First-principles data

With HISS, we obtain for CrRu2Zn in #225 (pressurized to 10 GPa) a DOS near EF (about ±0.2 eV) of 0.229 states/eV per atom and an avg. Fermi velocity vF of 3.209 10⁵ m/s.

With PBEsol, we obtain for CoPd2Pt4 in #160 a DOS near EF (about ±0.2 eV) of 1.433 states/eV per atom, a near-EF spin polarization of -12.57 % and a largest atomic spin magnetic moment of 1.970 μ_B.

Calculations on ScIrCoGe in #216 (pressurized to 20 GPa) with SCAN+rVV10 yield a DOS near EF (about ±0.2 eV) of 0.255 states/eV per atom, an avg. Fermi velocity vF of 5.480 10⁵ m/s, a near-EF spin polarization of 88.46 % and a largest atomic spin magnetic moment of 1.258 μ_B.

With PBEsol, we obtain for YSc2GaC in #123 a DOS near EF (about ±0.2 eV) of 0.262 states/eV per atom, a polycrystalline shear modulus in the Voigt-Reuss-Hill approximation of 79.68 GPa, a VRH Young's modulus of 188.4 GPa, an elastic stiffness c11 of 218.8 GPa, an elastic stiffness c12 of 51.56 GPa and an elastic stiffness c13 of 30.32 GPa.

With AM05, we obtain for Cu6Sn in #166 a DOS near EF (about ±0.2 eV) of 0.295 states/eV per atom.

Calculations on HfAuZn2 in #216 with SCAN yield a DOS near EF (about ±0.2 eV) of 0.311 states/eV per atom and an avg. Fermi velocity vF of 7.368 10⁵ m/s.

With BLYP, we obtain for Ti4TaRh3 in #123 a DOS near EF (about ±0.2 eV) of 1.062 states/eV per atom.

With PBEsol, we obtain for AgIn in #191 a DOS near EF (about ±0.2 eV) of 0.357 states/eV per atom.

With PBEsol, we obtain for SrAgO2 in #123 a DOS near EF (about ±0.2 eV) of 0.155 states/eV per atom, an avg. Fermi velocity vF of 8.230 10⁵ m/s, a polycrystalline shear modulus in the Voigt-Reuss-Hill approximation of 52.80 GPa, a VRH Young's modulus of 135.9 GPa, an elastic stiffness c11 of 282.2 GPa and an elastic stiffness c12 of 116.4 GPa.

With PBEsol, we obtain for Ta6HfRu in #139 a DOS near EF (about ±0.2 eV) of 0.945 states/eV per atom.

With r2SCAN, we obtain for CdAuSn in #216 (lattice fixed to that of AgAuSn) a DOS near EF (about ±0.2 eV) of 0.289 states/eV per atom, an avg. Fermi velocity vF of 11.84 10⁵ m/s, a direction-averaged Drude plasma frequency of 7.057 eV and a mean ρ0 × λ over crystal directions of 12.46 10⁻¹⁶ Ω m².

With OFR2, we obtain for TiPdAl in #194 (-1% (0001) biaxial strain) a DOS near EF (about ±0.2 eV) of 0.750 states/eV per atom, a strain energy of 2.503 meV/atom and a mean biaxial stress (tension positive) of -2.687 GPa.

With PBEsol, we obtain for CoNiCu in #44 a DOS near EF (about ±0.2 eV) of 1.202 states/eV per atom, an avg. Fermi velocity vF of 2.322 10⁵ m/s, a near-EF spin polarization of -73.92 %, a polycrystalline shear modulus in the Voigt-Reuss-Hill approximation of 91.16 GPa, a VRH Young's modulus of 238.9 GPa and a largest atomic spin magnetic moment of 1.690 μ_B.

With HSE06, we obtain for the (11-20) surface of SrNiAl2 in R-3m (8.3 Å film) a DOS near EF (about ±0.2 eV) of 0.491 states/eV per atom.

With TPSS, we obtain for InPb in P4/mmm a DOS near EF (about ±0.2 eV) of 0.500 states/eV per atom and an avg. Fermi velocity vF of 12.45 10⁵ m/s.

With r2SCAN, we obtain for SrMgGaGe2 in #119 a DOS near EF (about ±0.2 eV) of 0.303 states/eV per atom.